DFT results

When Mn5C2 (C2/c) is calculated with r2SCAN, the square root of the per-axis mean-square displacement (MSD) of Mn at 0 K is 0.040 Å and the square root of the per-axis mean-square displacement (MSD) of C at 0 K is 0.060 Å.